Calculated properties

Ba3(AsO4)2 [R-3m] / HSE / electron complexity factor (HSE06): 1 / HSE06 electron effective mass along the lightest direction: 0.38 m_e / effective mass m* of electrons along the axis of largest mass from the HSE06 hybrid functional: 0.43 m_e / min[E$_{CB2}$(k) − E$_{CB1}$(k)] for k near the CBM (HSE06): 0.79 eV / assured n-type complexity factor calculated with the HSE06 hybrid functional: 1 / assured HSE06 electron DOS effective mass: 0.40 m_e